[r²SCAN-L] ZrBa2S4 (I4/mmm, #139): cell volume (14 atoms) = 389.5 Å³
[r²SCAN+U] LiCoF4 (I41md): cell volume (Z = 4) = 252.2 Å³
[GGA-PBEsol] Cd4Se3Te (Pmm2, #25): cell volume = 236.3 Å³, number of formula units Z = 1, volume per atom = 29.53 Å³
[r²SCAN+SOC] Hf4AlPb (I422): cell volume (Z = 2) = 257.1 Å³, volume per atom = 21.42 Å³
[MACE-MPA-0 (machine-learned potential)] normal spinel SnZn2O4: cell volume = 670.1 Å³, number of atoms in the cell = 56
[GGA-PBEsol] ordered Ge0.6Sn0.4Te (C2/m, #12): cell volume (20 atoms) = 557.3 Å³
[r²SCAN] Cd2MgSe3 (Cmc2_1, #36): cell volume (24 atoms) = 671.0 Å³
[r²SCAN] BePaC (Cmcm, #63): cell volume (12 atoms) = 173.5 Å³
[r²SCAN] AgCs2SbBr6 double perovskite: cell volume = 1420 Å³, number of formula units Z = 4
[GGA-PBEsol] K2Ge2Se5 (P2_1/c, #14): cell volume = 2276 Å³, number of formula units Z = 8
[r²SCAN] RuAg2Sr2O6 (C2/m, #12): cell volume = 394.2 Å³, number of formula units Z = 2
[r²SCAN] SrAs3 (C2/m): cell volume (Z = 4) = 408.3 Å³, volume per atom = 25.52 Å³
[r²SCAN] Mo2Hg2O7 (P-1, #2): cell volume (22 atoms) = 331.8 Å³
[r²SCAN+rVV10] ZnZr4ScSb2 (I4/mcm, #140): cell volume (Z = 4) = 675.5 Å³
[r²SCAN+rVV10] ScSbN (P3m1, #156): cell volume = 102.1 Å³, number of atoms in the cell = 6
[PET-OMAD-S (machine-learned potential)] Ga3PAsSb (C222_1, #20): cell volume (Z = 4) = 562.8 Å³
[SevenNet-0 (machine-learned potential)] VNbTa3 (C2/m, #12): cell volume = 347.6 Å³, number of formula units Z = 4
[MS0] Mg3HgTe2Se2 (Cmm2, #35): cell volume = 486.3 Å³, number of atoms in the cell = 16, volume per atom = 30.39 Å³
[revPBE] AlIn6N5As2 (R3m, #160): cell volume (hexagonal axes) = 806.0 Å³, number of formula units Z = 3, volume per atom = 19.19 Å³
[PET-MAD-S 1.6 (machine-learned potential)] 4H-Ge (P6_3/mmc, #194): cell volume (8 atoms) = 184.1 Å³
[HSE] SnBaO3 (R-3, #148): cell volume (hexagonal axes) = 483.9 Å³, number of formula units Z = 6, volume per atom = 16.13 Å³
[r²SCAN+rVV10] Sn2Ag3 (Pnma, #62): cell volume (20 atoms) = 416.0 Å³
[MACE-MPA-0 (machine-learned potential)] AlGa2GdO6 (R3, #146): cell volume (hexagonal axes, Z = 3) = 325.8 Å³
[PBE+D3(BJ)] BiSbTe3 (R3m, #160): cell volume (hexagonal axes) = 487.9 Å³, number of formula units Z = 3
[GGA-PBE] ScZn3Ag4 (Im-3m): cell volume (Z = 2) = 277.1 Å³
[r²SCAN+rVV10] CoY7I12 (R-3, #148): cell volume (hexagonal axes, Z = 3) = 2180 Å³, volume per atom = 36.34 Å³
[SevenNet-0 (machine-learned potential)] TiMg2O4 (C2/m, #12): cell volume (14 atoms) = 167.2 Å³
[r²SCAN] AuAg (P4/nmm, #129): cell volume = 69.52 Å³, number of formula units Z = 2
[DFT-LDA] Pb2Sn2SSe3 (Pm, #6): cell volume = 209.6 Å³, number of formula units Z = 1
[r²SCAN] IrTaSi (Pnma, #62): cell volume (12 atoms) = 176.0 Å³
[r²SCAN] PbSb4Te4 (P-3m1, #164): cell volume = 301.9 Å³, number of formula units Z = 1
[r²SCAN] Sn5Ge2Si3 (R3m): cell volume (hexagonal axes) = 838.1 Å³, number of formula units Z = 3